Task: estimate the EAM (force field) result for AuCu$_{5}$ [Pmmn].
Answer: volume of the unit cell (12 atoms) 150.7 Å³ and volume per atom 12.56 Å³